Rh₂USi₂ in No. 139 / DFT-r2SCAN / states at the Fermi level per eV per atom of its element (U 6d): 0.47 / states at the Fermi level per eV per atom of its element (U 5f): 0.87 / states at the Fermi level per eV per atom of its element (Rh 4d): 0.51 / states at the Fermi level per eV per atom of its element (Si 3p): 0.18
GaFe₃Zr₃Ge₂ in No. 189 / DFT-r2SCAN / states at the Fermi level per eV per atom of its element (Zr 4d): 0.70 / states at the Fermi level per eV per atom of its element (Fe 3d): 1.11 / states at the Fermi level per eV per atom of its element (Ga 4s): 0.013 / states at the Fermi level per eV per atom of its element (Ga 4p): 0.24 / states at the Fermi level per eV per atom of its element (Ge 4s): 0.005 / states at the Fermi level per eV per atom of its element (Ge 4p): 0.13
Fe₄LaB in No. 191 / DFT-r2SCAN / states at the Fermi level per eV per atom of its element (La 5d): 0.44 / states at the Fermi level per eV per atom of its element (La 4f): 0.071 / states at the Fermi level per eV per atom of its element (Fe 3d): 0.56 / states at the Fermi level per eV per atom of its element (B 2p): 0.29
Pd₅Fe₂V in No. 55 / DFT-r2SCAN / states at the Fermi level per eV per atom of its element (V 3d): 0.99 / states at the Fermi level per eV per atom of its element (Fe 3d): 0.79 / states at the Fermi level per eV per atom of its element (Pd 4d): 0.36
Al₂NiZr in No. 63 / DFT-r2SCAN / states at the Fermi level per eV per atom of its element (Zr 4d): 0.75 / states at the Fermi level per eV per atom of its element (Ni 3d): 0.28 / states at the Fermi level per eV per atom of its element (Al 3p): 0.15
Y2NiPt3Ga4 in P-4m2 / DFT-r2SCAN / states at the Fermi level per eV per atom of its element (Y 4d): 0.77 / states at the Fermi level per eV per atom of its element (Ni 3d): 0.45 / states at the Fermi level per eV per atom of its element (Pt 5d): 0.27 / states at the Fermi level per eV per atom of its element (Ga 4s): 0.038 / states at the Fermi level per eV per atom of its element (Ga 4p): 0.50
Mo₅W₂Nb₅ in No. 12 / DFT-r2SCAN / states at the Fermi level per eV per atom of its element (Nb 4d): 0.46 / states at the Fermi level per eV per atom of its element (W 5d): 0.36 / states at the Fermi level per eV per atom of its element (Mo 4d): 0.38
Zn₂Zr₄N in No. 227 / DFT-r2SCAN / states at the Fermi level per eV per atom of its element (Zr 4d): 1.10 / states at the Fermi level per eV per atom of its element (Zn 3d): 0.025 / states at the Fermi level per eV per atom of its element (N 2p): 0.081
Zr4ZnSnC2 in P-6m2 / DFT-r2SCAN / states at the Fermi level per eV per atom of its element (Zr 4d): 0.69 / states at the Fermi level per eV per atom of its element (Zn 3d): 0.013 / states at the Fermi level per eV per atom of its element (Sn 5s): 0.010 / states at the Fermi level per eV per atom of its element (Sn 5p): 0.098 / states at the Fermi level per eV per atom of its element (C 2p): 0.10
IrCeSi in No. 198 / DFT-r2SCAN / states at the Fermi level per eV per atom of its element (Ce 5d): 0.27 / states at the Fermi level per eV per atom of its element (Ce 4f): 1.02 / states at the Fermi level per eV per atom of its element (Ir 5d): 0.16 / states at the Fermi level per eV per atom of its element (Si 3p): 0.15
Mg3InGa4 in Pmma / DFT-r2SCAN / states at the Fermi level per eV per atom of its element (In 5s): 0.20 / states at the Fermi level per eV per atom of its element (In 5p): 0.19 / states at the Fermi level per eV per atom of its element (Ga 4s): 0.11 / states at the Fermi level per eV per atom of its element (Ga 4p): 0.42
rock-salt ScBi in Fm-3m / r2SCAN+rVV10 / states at the Fermi level per eV per atom of its element (Sc 3d): 0.22 / states at the Fermi level per eV per atom of its element (Bi 6s): 0.001 / states at the Fermi level per eV per atom of its element (Bi 6p): 0.076
TiLaAs in No. 129 / DFT-r2SCAN / states at the Fermi level per eV per atom of its element (La 5d): 0.29 / states at the Fermi level per eV per atom of its element (La 4f): 0.051 / states at the Fermi level per eV per atom of its element (Ti 3d): 0.95 / states at the Fermi level per eV per atom of its element (As 4s): 0.004 / states at the Fermi level per eV per atom of its element (As 4p): 0.059
Ca2Ga3Al5 in P-4m2 / DFT-r2SCAN / states at the Fermi level per eV per atom of its element (Ca 3d): 0.19 / states at the Fermi level per eV per atom of its element (Ga 4s): 0.070 / states at the Fermi level per eV per atom of its element (Ga 4p): 0.19 / states at the Fermi level per eV per atom of its element (Al 3p): 0.18
HfFe4P12 in Im-3 / DFT-r2SCAN / states at the Fermi level per eV per atom of its element (Hf 5d): 0.32 / states at the Fermi level per eV per atom of its element (Fe 3d): 0.063 / states at the Fermi level per eV per atom of its element (P 3p): 0.019
ZnCu₄La₂Si₃ in No. 115 / DFT-r2SCAN / states at the Fermi level per eV per atom of its element (La 5d): 0.69 / states at the Fermi level per eV per atom of its element (La 4f): 0.079 / states at the Fermi level per eV per atom of its element (Cu 3d): 0.12 / states at the Fermi level per eV per atom of its element (Zn 3d): 0.010 / states at the Fermi level per eV per atom of its element (Si 3p): 0.35